Task: estimate the r2SCAN result for a hole trapped by its own lattice distortion in PtAs2 [Pa-3, No. 205] (remark: no self-trapped carrier was found).
Answer: trapping energy 0.00 eV

Task: estimate the r2SCAN+rVV10 result for a small electron polaron in AgGaTeSe [Cc, No. 9] (remark: no self-trapped carrier was found).
Answer: trapping energy 0.00 eV

Task: estimate the r2SCAN+rVV10 result for a hole trapped by its own lattice distortion in monoclinic GaTe [C2/m, No. 12] (remark: no self-trapped carrier was found).
Answer: trapping energy 0.00 eV

Q: What does r2SCAN give for a self-trapped hole in FeSi4P4 [P1] (remark: no self-trapped carrier was found)?
A: The trapping energy is 0.00 eV.

Task: estimate the r2SCAN result for a small electron polaron in Bi2Mg4O9 [P-3c1, No. 165] (remark: no self-trapped carrier was found).
Answer: trapping energy 0.00 eV

Q: What does r2SCAN+rVV10 give for a hole trapped by its own lattice distortion in VOF3 [P2_1/c, No. 14]?
A: The trapping energy is 1.00 eV, the level position above the VBM is 2.63 eV and the distortion energy E_dist is 1.63 eV.

Q: What does r2SCAN+rVV10 give for a self-trapped electron in Ba2CaBi2 [Cmc21] (remark: no self-trapped carrier was found)?
A: The trapping energy is 0.00 eV.

Q: What does r2SCAN give for a small electron polaron in BaTi2F10 [C2/c, No. 15]?
A: The trapping energy is 1.13 eV, the level depth from the CBM (E_CBM − E) is 2.46 eV, the distortion energy E_dist is 1.33 eV and the barrier height for site-to-site hopping is 0.31 eV.

Q: What does r2SCAN give for a self-trapped electron in Cu2HfTe3 [C2/m] (remark: no self-trapped carrier was found)?
A: The trapping energy is 0.00 eV.

Q: What does r2SCAN give for a hole trapped by its own lattice distortion in BaSr2O3 [P-3m1, No. 164]?
A: The trapping energy is 0.47 eV, the level position above the VBM is 1.35 eV, the distortion energy E_dist is 0.88 eV and the barrier height for site-to-site hopping is 0.15 eV.

Q: What does r2SCAN give for a self-trapped electron in CaMgGe2O6 [C2/c] (remark: no self-trapped carrier was found)?
A: The trapping energy is 0.00 eV.

Task: estimate the r2SCAN result for a hole trapped by its own lattice distortion in two-layer pseudowollastonite (CaSiO3).
Answer: trapping energy 1.05 eV, level position above the VBM 2.72 eV, distortion energy E_dist 1.67 eV and barrier height for site-to-site hopping 0.43 eV